Calculated properties

Cs2Y2Ti3O10 [P21/c]
functional: r2SCAN+U+rVV10
unit cell volume: 473.3 Å³
number of atoms in the cell: 34
volume per atom: 13.92 Å³